First-principles data

crystal; symmetry; theory; remark; result
PbCu2O3; Pmmn, orthorhombic; MACE-MPA-0 (machine-learned potential); doubtful: it relaxed to a cell whose proportions differ from the given one's by over 8%; "conventional cell volume (Z = 2) 188.5 Å³; volume per atom 15.70 Å³"
Zr3GeO8; I-42m, tetragonal; r2SCAN meta-GGA; -; "unit-cell volume 264.0 Å³; number of atoms in the cell 24; volume per atom 11.00 Å³"
Al2AsP; P-4m2; DFT (PBE); -; "cell volume 88.59 Å³; number of formula units Z 1; volume per atom 22.15 Å³"
Na3Pd2O4; Cmcm, orthorhombic; r2SCAN meta-GGA; -; "unit cell volume 508.3 Å³; number of formula units Z 4"
Ca4Sc2Ir3O4; I4/mmm, tetragonal; r2SCAN meta-GGA; -; "unit cell volume 381.7 Å³; number of atoms in the cell 26; volume per atom 14.68 Å³"
1T-SnSe2; P-3m1, trigonal; r2SCAN+D3(BJ); -; unit cell volume (Z = 1) 78.90 Å³
CoCuAl2; Fm-3m, cubic; EAM (force field); -; "unit cell volume 213.4 Å³; number of atoms in the cell 16"
MoSnO4; P213, cubic; HSE06 hybrid DFT; -; "cell volume V 431.1 Å³; number of formula units Z 4; volume per atom 17.96 Å³"